First-principles data

Calculations on Ni14RhAu in #38 with r²SCAN yield a 3d orbital population per Ni atom (occupied states) of 8.8, a DOS-weighted average of E − E_F over occupied Ni 3d states of -2.25 eV, a 4d orbital population per Rh atom (occupied states) of 8.4, a DOS-weighted average of E − E_F over occupied Rh 4d states of -2.98 eV, a 5d orbital population per Au atom (occupied states) of 9.6 and a DOS-weighted average of E − E_F over occupied Au 5d states of -5.86 eV. With r²SCAN, we obtain for VRhPt in #63 a 3d orbital population per V atom (occupied states) of 3.8, a DOS-weighted average of E − E_F over occupied V 3d states of -2.02 eV, a 4d orbital population per Rh atom (occupied states) of 8.2, a DOS-weighted average of E − E_F over occupied Rh 4d states of -3.08 eV, a 5d orbital population per Pt atom (occupied states) of 8.9 and a DOS-weighted average of E − E_F over occupied Pt 5d states of -4.08 eV. Calculations on V2W6Mo in #164 with r²SCAN yield a 3d orbital population per V atom (occupied states) of 3.9, a DOS-weighted average of E − E_F over occupied V 3d states of -1.64 eV, a 5d orbital population per W atom (occupied states) of 5.0, a DOS-weighted average of E − E_F over occupied W 5d states of -2.81 eV, a 4d orbital population per Mo atom (occupied states) of 5.2 and a DOS-weighted average of E − E_F over occupied Mo 4d states of -3.02 eV. With r2SCAN+rVV10, we obtain for Ba5Pb2I2 in #64 a 5p orbital population per I atom (occupied states) of 5.7 and an occupied I 5p band center relative to the valence band maximum of -4.99 eV.